Simulation summary

- La2BiSbTe2 (space group P-4m2): r²SCAN+rVV10 energy above the convex hull 0.0 meV per atom, atomisation energy per atom 4.60 eV/atom, density of states at the Fermi level 0.12 per eV per atom, unrenormalised electronic heat capacity coefficient 1.62 mJ/(mol K²), density 7.50 g/cm³, formation energy E_f calculated with spin–orbit coupling (SOC) -1.465 eV/atom
- Mg3AgBi (space group P2_1/m): DFT (r2SCAN) energy above the convex hull 107 meV per atom, atomisation energy per atom 2.20 eV/atom, density of states at the Fermi level 0.33 per eV per atom, unrenormalised electronic heat capacity coefficient 3.85 mJ/(mol K²), density 5.52 g/cm³, formation energy E_f calculated with spin–orbit coupling (SOC) -0.131 eV/atom
- LuNiO3 (space group Pnma), +2.25% shear strain between [010] and [100]: PBEsol+DMFT electronic specific heat coefficient 13.695 mJ/(mol K²)
- Ba2IrAu3Sn4 (space group P-4m2): DFT (r2SCAN) energy above the convex hull 56 meV per atom, atomisation energy per atom 4.01 eV/atom, density of states at the Fermi level 0.54 per eV per atom, unrenormalised electronic heat capacity coefficient 12.7 mJ/(mol K²), density 9.95 g/cm³, formation energy E_f calculated with spin–orbit coupling (SOC) -0.566 eV/atom